Simulation summary

crystal & space group & functional & E$_{form}$ [eV/atom] & experiment \\
\hline
AgNiBr6 & P-1 & r²SCAN+U+rVV10 & -0.22 & - \\
RbK3Mg2Sn2 & Pm & r²SCAN & -0.24 & - \\
tetragonal Ca2 Ir3 Rh1 Sn4 & P$\bar{4}$m2 & r²SCAN & -0.55 & - \\
Cs3MnO4 & Imm2 & r²SCAN+U & -1.76 & - \\
tetragonal Be1 F4 Na2 & I$\bar{4}$2m & r²SCAN & -3.17 & - \\
zinc-blende HgSe & - & rVV10 & -0.11 & formation enthalpy -10.4 kcal/mol (298 K) \\
Ca5SeS3Te & Cm & PET-MAD-S 1.6 (machine-learned potential) & -2.30 & - \\
monoclinic Hg1 Sn1 Te4 Zn2 & C2/m & HSE & -0.24 & - \\